Q: What does PET-MAD-S 1.6 (machine-learned potential) give for Bi1 Na6 Sb1 (P-6m2, no. 187)?
A: The unit cell volume is 239.0 Å³, the number of atoms in the cell is 8 and the volume per atom is 29.87 Å³.

Q: What does PBEsol give for La2SbO2 (I4/mmm)?
A: The volume of the conventional unit cell is 222.3 Å³ and the number of atoms in the cell is 10.

Task: estimate the PBE+D3(BJ) result for delafossite copper aluminum dioxide (R-3m, no. 166).
Answer: unit cell volume (hexagonal axes, 12 atoms) 119.8 Å³ and volume per atom 9.985 Å³

Task: estimate the PET-OMAD-S (machine-learned potential) result for As3 Ca6 Cu6 P1 Sb2 (P-6, no. 174).
Answer: unit-cell volume (Z = 1) 340.3 Å³

Q: What does r2SCAN give for As1 Ga3 Te3 (R3m, no. 160) (remark: doubtful: it relaxed to a cell whose proportions differ from the given one's by over 8%)?
A: The conventional cell volume (hexagonal axes) is 662.0 Å³, the number of formula units Z is 3 and the volume per atom is 31.53 Å³.

Q: What does r2SCAN give for RbSeO2Cl (P21/m)?
A: The volume of the conventional unit cell (10 atoms) is 241.5 Å³.

Task: estimate the PBEsol result for C2 Cs2 Mg1 O6 (R-3m, no. 166) (remark: doubtful: it relaxed to a cell whose proportions differ from the given one's by over 8%).
Answer: volume of the conventional unit cell (hexagonal axes, Z = 3) 508.9 Å³

Task: estimate the PET-OMAD-S (machine-learned potential) result for Mo5 N6 Zr1 (C2/m, no. 12).
Answer: unit cell volume 243.3 Å³ and number of formula units Z 2

Q: What does r2SCAN give for O8 Si1 Sn3 (C222, no. 21)?
A: The unit cell volume (24 atoms) is 293.2 Å³.

Task: estimate the r2SCAN result for Hg3CdSb4 (Pc).
Answer: unit cell volume (16 atoms) 477.3 Å³ and volume per atom 29.83 Å³

Q: What does r2SCAN give for N4 Pa3 Se1 (P4/mmm, no. 123)?
A: The cell volume V (8 atoms) is 130.9 Å³.

Q: What does PBEsol give for S1 Se1 Sn2 (P4/mmm, no. 123)?
A: The unit-cell volume is 99.73 Å³ and the number of formula units Z is 1.

Task: estimate the r2SCAN+rVV10 result for Cs1 In1 Te3 Y1 (P2_1/m, no. 11).
Answer: conventional cell volume 461.4 Å³ and number of formula units Z 2

Q: What does r2SCAN give for B2 Ru1 Ti2 (P4/mbm, no. 127)?
A: The unit-cell volume (10 atoms) is 108.8 Å³ and the volume per atom is 10.88 Å³.

Task: estimate the MACE-MPA-0 (machine-learned potential) result for LiAlO2 (Cm).
Answer: volume of the unit cell (Z = 8) 384.8 Å³ and volume per atom 12.02 Å³

Q: What does r2SCAN+rVV10 give for I6 Tc1 Tl2 (Fm-3m, no. 225)?
A: The unit cell volume (Z = 4) is 1344 Å³.

Task: estimate the LDA result for Al4 As1 Sb3 (I-42m, no. 121).
Answer: cell volume V 428.0 Å³ and number of formula units Z 2

Task: estimate the rigid-ion Morse (force field) result for Ba1 O6 Sr1 Ti1 Zr1 (Pmmm, no. 47).
Answer: unit cell volume 134.9 Å³ and number of formula units Z 1

Task: estimate the r2SCAN result for α-tungsten monoboride (I4_1/amd, no. 141).
Answer: volume of the unit cell (16 atoms) 165.9 Å³

Q: What does LAK give for Ni1 Si8 Ti3 (Pm-3m, no. 221)?
A: The unit-cell volume (Z = 1) is 201.2 Å³.

Q: What does PW91 give for PbZrO3 (Amm2)?
A: The cell volume V is 149.8 Å³, the number of atoms in the cell is 10 and the volume per atom is 14.98 Å³.

Q: What does PET-OMat-S (machine-learned potential) give for Co1 Cu1 P2 Y1 (I-4m2, no. 119)?
A: The unit cell volume (Z = 2) is 143.7 Å³ and the volume per atom is 14.37 Å³.

Q: What does PBEsol give for Li7 Pt1 (Fm-3m, no. 225)?
A: The unit-cell volume (32 atoms) is 485.1 Å³.

Task: estimate the PBE result for Ge1 O4 Si1 (P-3m1, no. 164).
Answer: unit cell volume (12 atoms) 230.2 Å³